First-principles data

Calculations on Cd3SrO4 in Cmmm with harmonic phonons in HSE06 (as a correction to r2SCAN's) yield a root-mean-square displacement of Sr along one axis at 298 K by HSE06 of 0.074 Å and a mean frequency of Sr's vibrations by HSE06 of 164 cm⁻¹.